DFT results

Calculations on Nb (110) on top of N-terminated Ti3AlN (111) with r2SCAN+rVV10 yield a reversible work per unit area to separate the interface into two free surfaces of 4.29 J/m^2, an effective work of adhesion min(W_sep, 2γ_metal) of 4.29 J/m^2, a wetting angle of 43.2 degrees and an interfacial separation of 1.33 angstrom. Calculations on ZnAl2Se4 (100) (I-4) covered by Al (100) (Fm-3m) with r2SCAN+rVV10 (remark: this method failed a lab check: work of separation) yield a work per unit area to separate the interface into two free surfaces of 0.537 J/m^2. With r2SCAN+rVV10, we obtain for CuAu (101) on top of W2C (111) a reversible work per unit area to separate the interface into two free surfaces of 2.99 J/m^2, an effective work of adhesion min(W_sep, 2γ_metal) of 2.81 J/m^2, a wetting angle of 0 degrees and an interfacial separation of 1.56 angstrom. Calculations on BaTiO3 (11-20) (R3m) covered by Cu3NbS4 (110) (P-43m) with r2SCAN+rVV10 yield a work per unit area to separate the interface into two free surfaces of 0.934 J/m^2, a smallest cross-interface atomic separation of 1.92 angstrom and an interface dipole of 2.19 eV. Calculations on Cu (111) on top of Ca-terminated CaSnO3 (010) with r2SCAN+rVV10 (remark: this method failed a lab check: a work of adhesion's change between two substrates) yield a reversible work per unit area to separate the interface into two free surfaces of 0.90 J/m^2, an effective work of adhesion min(W_sep, 2γ_metal) of 0.90 J/m^2 and a wetting angle of 121 degrees. With r2SCAN+rVV10, we obtain for Ca2PI (0001) (R-3m) covered by Mg (0001) (P6_3/mmc) (remark: this method failed a lab check: work of separation) a work per unit area to separate the interface into two free surfaces of 0.145 J/m^2. With r2SCAN+rVV10, we obtain for Lu2O3 (110) (Ia-3) covered by Nb3B4 (101) (Immm) (remark: this method failed a lab check: work of separation) a work per unit area to separate the interface into two free surfaces of 2.20 J/m^2. With r2SCAN+rVV10, we obtain for SrBi2Ta2O9 (110) (Cmc2_1) covered by MoSe2 (0001) (P6_3/mmc) a work per unit area to separate the interface into two free surfaces of 0.33 J/m^2, a smallest cross-interface atomic separation of 2.86 angstrom and an interface dipole of -0.13 eV. With r2SCAN+rVV10, we obtain for NdRhO3 (001) (Pnma) covered by SrTa2O6 (100) (Pnma) a work per unit area to separate the interface into two free surfaces of 2.71 J/m^2, a smallest cross-interface atomic separation of 2.08 angstrom and an interface dipole of 0.320 eV. With r2SCAN+rVV10, we obtain for TiN (100) (Fm-3m) covered by TbMg (100) (Pm-3m) a work per unit area to separate the interface into two free surfaces of 1.85 J/m^2, a smallest cross-interface atomic separation of 2.36 angstrom and a contact potential difference Φ(TbMg) − Φ(TiN) of 0.100 eV. With r2SCAN+rVV10, we obtain for BN (0001) (P6_3/mmc) covered by BaZrN2 (001) (P4/nmm) a work per unit area to separate the interface into two free surfaces of 0.39 J/m^2, a smallest cross-interface atomic separation of 3.29 angstrom and an interface dipole of 0.12 eV. Calculations on BaTiO3 (11-20) (R3m) covered by Zr3Ge (110) (P4_2/n) with r2SCAN+rVV10 (remark: this method failed a lab check: work of separation) yield a work per unit area to separate the interface into two free surfaces of 2.49 J/m^2. Calculations on Im-3m Ta(111) on P-3m1 CaMg2N2(0001) with r2SCAN+rVV10 (remark: this method failed a lab check: work of separation) yield a work per unit area to separate the interface into two free surfaces of 2.45 J/m^2. Calculations on Si (110) (Fd-3m) covered by Cu2CdSnS4 (001) (I-42m), fit 2 with r2SCAN+rVV10 yield a work per unit area to separate the interface into two free surfaces of 1.30 J/m^2, a smallest cross-interface atomic separation of 2.14 angstrom and an interface dipole of 0.0349 eV. With r2SCAN+rVV10, we obtain for Cmc21 SrBi2Ta2O9(100) on Fm-3m CaS(100) a work per unit area to separate the interface into two free surfaces of 1.16 J/m^2, a smallest cross-interface atomic separation of 2.25 angstrom and an interface dipole of 1.82 eV. Calculations on BN (0001) (P6_3/mmc) covered by CaGa4O7 (20-1) (C2/c) with r2SCAN+rVV10 yield a work per unit area to separate the interface into two free surfaces of 0.183 J/m^2, a smallest cross-interface atomic separation of 1.56 angstrom and an interface dipole of -0.153 eV. Calculations on BaSiO3 (001) (P2_12_12_1) covered by CaF2 (110) (Fm-3m) with r2SCAN+rVV10 yield a work per unit area to separate the interface into two free surfaces of 0.98 J/m^2, a smallest cross-interface atomic separation of 2.26 angstrom and an interface dipole of -0.06 eV. With r2SCAN+rVV10, we obtain for MgSb2O6 (101) (P4_2/mnm) covered by LaCu2 (10-10) (P6/mmm) (remark: this method failed a lab check: work of separation) a work per unit area to separate the interface into two free surfaces of 3.53 J/m^2. With r2SCAN+rVV10, we obtain for I4/mmm In(101) on Pm-3m SmRh(111) a work per unit area to separate the interface into two free surfaces of 2.71 J/m^2, a smallest cross-interface atomic separation of 2.65 angstrom and a contact potential difference Φ(In) − Φ(SmRh) of 0.219 eV. With r2SCAN+rVV10, we obtain for MnTiO3 (10-14) (R-3) covered by YAlO3 (100) (Pnma) a work per unit area to separate the interface into two free surfaces of 2.18 J/m^2, a smallest cross-interface atomic separation of 1.96 angstrom and an interface dipole of -0.408 eV. With r2SCAN+rVV10, we obtain for Cu3TaS4 (110) (P-43m) covered by GeSb2Te4 (0001) (R-3m) a work per unit area to separate the interface into two free surfaces of 0.49 J/m^2, a smallest cross-interface atomic separation of 2.48 angstrom and an interface dipole of -0.37 eV. With r2SCAN+rVV10, we obtain for double-layer Lu2CCl2 an energy per unit area required to separate the layers of 0.240 J/m^2, an interfacial shear stiffness of 11.8 GPa/nm and a vertical separation Δz from the lower layer's top atom to the upper layer's bottom atom of 3.02 angstrom. With r2SCAN+rVV10, we obtain for SrMoO4 (101) (I4_1/a) covered by Ag (111) (Fm-3m), fit 3 (remark: this method failed a lab check: work of separation) a work per unit area to separate the interface into two free surfaces of 0.524 J/m^2. With r2SCAN+rVV10, we obtain for Amm2 BaTiO3(010) on P2/c GdTaO4(001) a work per unit area to separate the interface into two free surfaces of 1.68 J/m^2, a smallest cross-interface atomic separation of 1.98 angstrom and an interface dipole of -1.42 eV.